DFT results

Q: What does DFT (r2SCAN) give for Zr$_4$PSe$_5$ (C2/m, no. 12)?
A: The cell volume V (20 atoms) is 463.8 Å³ and the volume per atom is 23.19 Å³.

Task: estimate the MACE-MPA-0 (machine-learned potential) result for Sn3Ge8Pb (P3m1).
Answer: cell volume V 331.2 Å³, number of atoms in the cell 12 and volume per atom 27.60 Å³

Q: What does PBE+U give for V$_2$O$_3$F (Amm2, no. 38)?
A: The cell volume V (12 atoms) is 131.3 Å³.

Task: estimate the r2SCAN+U result for VCr$_2$Li$_3$O$_6$ (C2/m, no. 12).
Answer: cell volume V 211.2 Å³, number of atoms in the cell 24 and volume per atom 8.800 Å³

Task: estimate the r2SCAN+rVV10 result for BeAgBO$_3$ (P1, no. 1).
Answer: cell volume V (12 atoms) 116.5 Å³

Task: estimate the PBEsol+D3 result for AuNaCs$_2$O (P4/mmm, no. 123).
Answer: cell volume V (5 atoms) 147.2 Å³ and volume per atom 29.45 Å³

Task: estimate the EAM (force field) result for Ti3Cu4 (I4/mmm).
Answer: cell volume V 202.1 Å³, number of atoms in the cell 14 and volume per atom 14.44 Å³

Task: estimate the DFT (r2SCAN) result for GaScZr$_5$Te$_2$ (Amm2, no. 38).
Answer: cell volume V 392.9 Å³ and number of formula units Z 2

Q: What does PET-OMAD-S (machine-learned potential) give for Cu$_3$Nb (Fm$\bar{3}$m, no. 225)?
A: The cell volume V (16 atoms) is 207.5 Å³.

Task: estimate the DFT (PBEsol) result for PdRuP (F$\bar{4}$3m, no. 216).
Answer: cell volume V 169.1 Å³, number of formula units Z 4 and volume per atom 14.09 Å³

Q: What does HSE12 give for Ni$_5$SiP (P4/mmm, no. 123)?
A: The cell volume V (7 atoms) is 75.32 Å³.

Q: What does r2SCAN+rVV10 give for SrGa3 (Cmcm)?
A: The cell volume V (Z = 4) is 354.6 Å³.